| compound | space group | system | method | result |
|---|---|---|---|---|
| hexagonal Ba2Zn2Sb2O | P6_3/mmc, #194 | - | r2SCAN+rVV10 | computed band gap 0.8 eV |
| triclinic La11V4O26 | P-1, #2 | - | r2SCAN+U | net moment 0.0 μB per atom |
| NiIrPt2 | Cmmm | - | r2SCAN meta-GGA | mean interband ε2 from 800 to 2500 nm 58 |
| MgScCrS4 | Imma | (110) surface, slab: large | the study of adsorption in HSE06+D4 (starting from r2SCAN's structures) | adsorption energy of CO by HSE06+D4 -0.86 eV |